Simulation summary

Calculations on La2Zn6Ga3 (P-62m) with DFT (r2SCAN) yield a reflectivity at 450 nm of 57 %, a reflectivity at 550 nm of 59 %, a reflectivity at 633 nm of 58 % and a reflectivity at 650 nm of 57 %.
Calculations on CsMg2In2Cl7 (R32) with r2SCAN+rVV10 yield an occupied Cl 3p band center relative to the valence band maximum of -2.49 eV.
With r2SCAN+rVV10, we obtain for C9H11N3O2 (Cc) a second-order elastic constant C11 of 15.2 GPa, a second-order elastic constant C12 of 7.6 GPa, a second-order elastic constant C13 of 8.2 GPa, a second-order elastic constant C22 of 37.6 GPa, a second-order elastic constant C23 of 8.3 GPa and a second-order elastic constant C33 of 16.4 GPa.
With DFT-PBEsol, we obtain for Na3VS2Se2 (Cmm2) a static k value of 3.4.
Calculations on double perovskite Ba2YBiO6 (Fm-3m) with r2SCAN+rVV10 yield a G-modulus of 78 GPa and a Young's modulus E of 196 GPa.
With r2SCAN+rVV10 with HSE06 band edges, we obtain for P42/mnm TiO2(100) grown on I41/amd ZrSiO4(110), lattice match 2 an Ev(TiO2) - Ev(ZrSiO4) of 0.600 eV and an Ec(TiO2) - Ec(ZrSiO4) of -2.52 eV.
Calculations on Mg3Se2S (Immm) with DFT (r2SCAN) yield a second-order elastic constant C44 of 51.6 GPa, a second-order elastic constant C55 of 45.9 GPa and a second-order elastic constant C66 of 51.9 GPa.
Calculations on a (001)-oriented FeRuO4 surface (P21/c) (terminated by 2 O, with FeRu beneath, from the bulk band edges) with hybrid DFT (HSE06) yield a valence band maximum below the vacuum level of 7.17 eV.
With DFT (r2SCAN), we obtain for Hf3HgB5H (P-3m1) a mass per unit volume of 11.72 g/cc, an E_hull (compound itself excluded from the hull) of 48 meV per atom, an energy of cohesion of 6.12 eV atom⁻¹ and a DOS at EF of 0.11 per eV per atom.
With DFT (r2SCAN), we obtain for Ba2Pd4SnGe3 (P-4m2) (remark: metallic, and in good metals electrons carry most of the heat) a B/G ratio of 3.13, a longitudinal wave velocity of 3.81 km s⁻¹, a sound velocity vT (shear mode) of 1.80 km s⁻¹, an average sound velocity of 2.03 km s⁻¹, a TD of 216 K and a κ_min of 0.53 W m⁻¹ K⁻¹.
With DFT-PBEsol, we obtain for Co3Ag3Sn2 (P-4m2) a net spin moment of 0.06 μB/atom.
Calculations on MgGa6 (P4/nbm) with DFT (r2SCAN) yield a width of the energy range where the principal components of Re ε differ in sign of 0.00 eV and an average interband dielectric loss factor ε″ over the 800–2500 nm band of 75.
With r2SCAN+rVV10, we obtain for VAu3 (Pm-3m) a density of states N(E) averaged over approximately EF ± 0.2 eV of 0.752 states/eV per atom, an average vF of 3.329 10⁵ m/s, a spin polarisation near the Fermi level of 42.91 % and a maximum local spin moment of 2.841 Bohr magnetons.
With r2SCAN+rVV10, we obtain for a-ZnAlOx (Zn:Al = 74:26) (remark: a learned potential made the glass) a mass density ρm of 4.787 g/cc, an elastic modulus of 96.184 GPa, a mean coordination of the cations of 4.137, an average distance between bonded atoms of 1.931 Å and a ΔEf of -2.043 eV atom⁻¹.
With r2SCAN+rVV10, we obtain for PdSe2 (Cmce) a free-carrier plasma energy without interband screening of 2.73 eV, a smallest eigenvalue of the unscreened plasma frequency tensor of 2.02 eV, a lowest bulk plasmon energy of 5.44 eV, a localised surface plasmon Q factor (−ε1/ε2) for 633 nm light of 0.10, a solar energy absorption of an opaque layer of 41 % and a VLT (10 nm film) of 19 %.
With HSE06 + SOC, we obtain for holes in Ge3As2Se6 (R-3m) a thermoelectric power (TEP) at 600 K with doping of 1e+18 per cubic centimetre of 344 uV/K, a thermoelectric power (TEP) at 600 K with doping of 1e+19 per cubic centimetre of 338 uV/K and a thermoelectric power (TEP) at 600 K with doping of 1e+20 per cubic centimetre of 158 uV/K.
With DFT (r2SCAN), we obtain for CaY2Pd3Al3 (Amm2) a free-carrier plasma energy without interband screening of 4.01 eV, a smallest eigenvalue of the unscreened plasma frequency tensor of 3.11 eV, a lowest bulk plasmon energy of 13.28 eV, a localised surface plasmon Q factor (−ε1/ε2) for 633 nm light of 0.38, a solar energy absorption of an opaque layer of 39 % and a VLT (10 nm film) of 39 %.
With DFT (r2SCAN), we obtain for Na2Sb(SO4)F3 (Cmce) a hydrostatic pressure coefficient of the energy gap of 44.0 meV/GPa, a computed band gap volume deformation potential of -1.59 eV, a computed direct band gap deformation potential ∂Eg,dir/∂ln V of -1.22 eV and an incompressibility K of 36.1 GPa.
Calculations on Rb2Zn(SeO4)2·6H2O (P21/c) with DFT (r2SCAN) yield a second-order elastic constant C11 of 36.8 GPa, a second-order elastic constant C12 of 19.2 GPa, a second-order elastic constant C13 of 22.4 GPa, a second-order elastic constant C22 of 43.9 GPa, a second-order elastic constant C23 of 15.5 GPa and a second-order elastic constant C33 of 42.7 GPa.
With r2SCAN + SOC, we obtain for HgGeAsBr (P3m1) a valence-band spin splitting Δv of 63 meV and a spin-orbit-induced spin splitting in the conduction band of 26 meV.
With PBEsol+D3(BJ), we obtain for C10H8N2 (P21/c) (remark: doubtful) a hole effective mass mh* harmonically averaged over directions of 4.870 mₑ.
With DFT (r2SCAN), we obtain for La2CuIrO6 (P21/c) a cohesive energy per atom with spin-orbit coupling (SOC) of 5.81 eV atom⁻¹.
With DFT (r2SCAN), we obtain for a (001)-oriented Co2ZnSi surface (P4/mmm) a work function Φ of 4.31 eV.
Calculations on Hf3CuAu2Zn3 (P-62m) with DFT (r2SCAN) yield a product of resistivity and electron mean free path along the least favourable axis of 305 ×10⁻¹⁶ Ω m².